Q: What does PBEsol give for orthorhombic Au2 In4 Np2 Y3 (Pbam)?
A: The volume of the unit cell is 516.1 Å³ and the number of atoms in the cell is 22.

Task: estimate the r2SCAN result for orthorhombic Ba1 Bi2 Mn1 O1 Ti1 (Pmmm) (remark: doubtful).
Answer: unit cell volume (6 atoms) 145.8 Å³

Task: estimate the HSE06 result for tetragonal Ga1 Ge1 Na1 Se4 (I-4).
Answer: unit cell volume (Z = 2) 396.7 Å³

Q: What does SCAN give for trigonal Ga1 I1 O6 Pb1 (P312)?
A: The volume of the conventional unit cell (Z = 1) is 124.5 Å³ and the volume per atom is 13.83 Å³.

Q: What does PBE give for LiF (Fm-3m)?
A: The unit-cell volume is 67.78 Å³ and the number of atoms in the cell is 8.

Q: What does LDA give for Mo3Se5S (Cm)?
A: The unit cell volume is 345.4 Å³ and the number of formula units Z is 2.

Q: What does r2SCAN+rVV10 give for tetragonal magnesium indium telluride (MgIn2Te4) (I-4)?
A: The volume of the unit cell is 492.5 Å³ and the number of formula units Z is 2.

Task: estimate the PET-MAD-S 1.6 (machine-learned potential) result for tetragonal Au4 Ca1 In2 (I4/mmm).
Answer: cell volume V (14 atoms) 290.7 Å³

Q: What does PET-OMat-S (machine-learned potential) give for orthorhombic Ag4 Cd2 Ga1 In1 (Cmmm)?
A: The unit cell volume is 312.5 Å³ and the number of atoms in the cell is 16.

Task: estimate the r2SCAN+rVV10 result for NdZnSbO (P4/nmm).
Answer: unit cell volume (Z = 2) 163.8 Å³

Q: What does rev-vdW-DF2 give for B2 RuHf?
A: The volume of the unit cell is 33.73 Å³ and the number of formula units Z is 1.

Q: What does r2SCAN give for tetragonal Cu1 N1 Sr1 (P42/mmc)?
A: The volume of the conventional unit cell (Z = 2) is 103.9 Å³.

Q: What does HSE06 give for tetragonal Cu4 S4 Si1 (I-42m)?
A: The volume of the conventional unit cell (Z = 2) is 315.2 Å³.

Task: estimate the r2SCAN result for orthorhombic Bi2 Se1 Te2 (Immm).
Answer: cell volume (Z = 2) 346.7 Å³

Task: estimate the PET-MAD-S 1.6 (machine-learned potential) result for AgCu2Al (Ama2).
Answer: volume of the unit cell 217.9 Å³ and number of atoms in the cell 16

Q: What does r2SCAN give for cubic PuAl3?
A: The cell volume is 75.76 Å³ and the number of atoms in the cell is 4.